AlPt5Ti4 (space group P4/mmm)
functional: r²SCAN
unscreened plasma energy of free electrons: 4.09 eV
least unscreened plasma energy over polarisations: 1.06 eV
lowest plasmon: 12.03 eV
plasmonic quality −ε1/ε2 at 633 nm: 0.01
sunlight absorbed by an opaque piece: 40 %
daylight through a 10 nm film: 23 %

Bi3In8 (space group C2/m)
functional: r²SCAN+rVV10
unscreened plasma energy of free electrons: 6.88 eV
least unscreened plasma energy over polarisations: 6.69 eV
lowest plasmon: 11.20 eV
plasmonic quality −ε1/ε2 at 633 nm: 0.96
sunlight absorbed by an opaque piece: 18 %
daylight through a 10 nm film: 12 %

Pd3Zr3Mg2 (space group P63/mcm)
functional: r²SCAN
unscreened plasma energy of free electrons: 2.83 eV
least unscreened plasma energy over polarisations: 2.50 eV
lowest plasmon: 10.66 eV
plasmonic quality −ε1/ε2 at 633 nm: 0.25
sunlight absorbed by an opaque piece: 40 %
daylight through a 10 nm film: 25 %

MnWSrP2 (space group I-4m2)
functional: r²SCAN
unscreened plasma energy of free electrons: 3.15 eV
least unscreened plasma energy over polarisations: 2.13 eV
lowest plasmon: 17.03 eV
sunlight absorbed by an opaque piece: 55 %
daylight through a 10 nm film: 34 %
width of hyperbolic range: 0.00 eV

Al3Pd (space group Pnma)
functional: r²SCAN
unscreened plasma energy of free electrons: 5.69 eV
least unscreened plasma energy over polarisations: 5.26 eV
lowest plasmon: 16.97 eV
sunlight absorbed by an opaque piece: 37 %
daylight through a 10 nm film: 15 %
width of hyperbolic range: 0.00 eV

AuRuLa2 (space group P2/m)
functional: r²SCAN
unscreened plasma energy of free electrons: 4.17 eV
least unscreened plasma energy over polarisations: 3.53 eV
lowest plasmon: 11.14 eV
plasmonic quality −ε1/ε2 at 633 nm: 0.04
sunlight absorbed by an opaque piece: 42 %
daylight through a 10 nm film: 19 %

Al4Rh5Ni (space group P4/mmm)
functional: r²SCAN
unscreened plasma energy of free electrons: 3.85 eV
least unscreened plasma energy over polarisations: 3.37 eV
lowest plasmon: 19.71 eV
plasmonic quality −ε1/ε2 at 633 nm: 0.01
sunlight absorbed by an opaque piece: 44 %
daylight through a 10 nm film: 21 %

Pd2La2GeAs (space group P-6m2)
functional: r²SCAN
unscreened plasma energy of free electrons: 3.06 eV
least unscreened plasma energy over polarisations: 1.28 eV
lowest plasmon: 13.31 eV
sunlight absorbed by an opaque piece: 52 %
daylight through a 10 nm film: 43 %
width of hyperbolic range: 0.12 eV